PtGe (P213) / MACE-MPA-0 (machine-learned potential) (remark: without LO-TO splitting) / maximum zone-center phonon frequency (no LO-TO splitting): 159 cm^-1
ε-Cu3Sn (Pmmn) / PBEsol+SOC / electrical resistivity at 300 K: 6.1 μΩ-cm [measured: Cu3Sn (phase not stated): resistivity 8.9 μΩ cm]
beta-MoGe2 / HSE06+SOC / undoped electrical conductivity over relaxation time at 300 K: 76 ×10¹⁸ per Ω m s / undoped electrical conductivity over relaxation time at 600 K: 78 ×10¹⁸ per Ω m s / undoped electrical conductivity over relaxation time at 900 K: 83 ×10¹⁸ per Ω m s
Cu2SiTe2Se (Cmc2_1, orthorhombic) / DFT (r2SCAN) / atomic volume: 24.1 Å³/atom
RhNi5MnTa (Pmmm, orthorhombic) / MS1 / total magnetic moment per atom: 0.71 Bohr magnetons per atom
Al2In2PAs3 (Cm, monoclinic) / PET-OMat-S+D3(BJ) (machine-learned potential) / min. optical phonon freq. at Γ (imag. as negative): 42.22 cm^-1
AgAs2Se2Br2 (C2/m, monoclinic) / r2SCAN+rVV10 / atomic volume: 24.5 Å³/atom
GdSi2/Ge(100) / DFT (r2SCAN) / interfacial energy γ: -0.19 J m⁻²
Ag(NH3)2F·2NH3 (Pnna, orthorhombic) / r2SCAN+rVV10 / calculated energy gap: 3.34 eV
MnHf3Se8 (R-3m) / r2SCAN+rVV10 / logarithmic volume derivative of the magnetic moment: 0.09 / bulk modulus: 26.7 GPa
Ni3CrSe2S2 (Cmm2, orthorhombic) / SevenNet-l3i5 (machine-learned potential) / Voigt–Reuss–Hill shear modulus: 14.79 GPa / aggregate Young's modulus Y (VRH): 38.99 GPa / Poisson's ratio (Hill): 0.318 / speed of sound (longitudinal, polycrystalline): 3.255 km s⁻¹ / aggregate shear-wave velocity V_S: 1.681 km s⁻¹ / Debye temperature from elastic wave velocities: 214.4 K
NdBiSbO4Br (I4/mmm) / DFT-PBEsol / atomic volume: 16.8 Å³/atom